According to r2SCAN, titanium iridium aluminum nitride (Ti3IrAl2N) (Fd-3m, No. 227) has an electric field gradient Vzz at Ti of 1.77 ×10²¹ V/m², an EFG asymmetry parameter η at the Ti site of 0.57, an absolute value of eQV_zz/h at the titanium nucleus of 10.6 MHz, a highest Ti NQR frequency of 2.19 MHz, an electric field gradient Vzz at Al of 0.57 ×10²¹ V/m² and an EFG asymmetry parameter η at the Al site of 0.00.
At the r2SCAN level, the (103) surface plane of intermetallic Pd3Pt2 (I4/mmm, No. 139) shows a WF of 5.17 eV.
According to HSE06, Hf2N (P42/mnm) has a calculated energy band gap of 0.00 eV.
According to r2SCAN+rVV10, potassium yttrium protactinium sulfide (KYPaS4) (Imma, No. 74) has an effective density of states for holes at T = 300 K of 5.7e+20 cm^-3, a separation of the two highest valence bands in the VBM spin channel of 0.00 eV and an energy offset to the valence-band maximum of the other spin channel of 2.14 eV.
At the r2SCAN+U level, SrMnO2(SO4) (P-1, No. 2) shows a largest atomic magnetic moment of 2.61 μB, a Js of 0.00 T and an E(lowest non-FM order) − E(FM) of -6 meV per magnetic atom.
At the r2SCAN+U level, silver copper fluoride (AgCu4F8) (C2/m, No. 12) shows a V/N of 14.6 Å^3/atom.
According to r2SCAN, the (11-20) surface plane of rhombohedral LaAlO3 (2 O termination above O) has a change in distance of the outermost O atoms from the slab midplane on relaxation of -0.24 angstrom.
At the r2SCAN level, ScFeSiSe (C2/m) (2 + 2 superlattice) shows a crystal density of 4.902 g/cm3, a mean nearest-neighbor separation of 2.516 angstrom, an a-axis length of 20.89 angstrom, a cell parameter along the b axis of 3.746 angstrom, a lattice constant c of 7.230 angstrom and a conventional unit-cell parameter β of 95.27 degrees.
At the r2SCAN level, Sn3Pb3S2Te4 (Pm, No. 6) (-1% [100] uniaxial strain) shows a calculated energy band gap of 0.25 eV.
According to r2SCAN, Pb5S4Se (R3m) (on the lattice of Hg5S4Se) has a minimum optical phonon frequency ω_min at the Γ point (imaginary modes negative) of -58.83 1/cm.
According to r2SCAN, NiIr (C2/m) has a stiffness matrix element C11 of 560 GPa, a stiffness matrix element C12 of 168 GPa, a stiffness matrix element C13 of 167 GPa, a stiffness matrix element C22 of 514 GPa, a stiffness matrix element C23 of 228 GPa and a stiffness matrix element C33 of 476 GPa.
According to r2SCAN+rVV10 with HSE06 band edges, Cr on W's site in WMoSe2S2 (P-6m2) (in the growth that favours it most) has a defect formation energy with EF halfway between the VBM and CBM of 1.01 eV.